YCu2Al5 [Immm], (001) surface, slab: large
functional: RPBE
adsorption energy of Cl by RPBE: -1.91 eV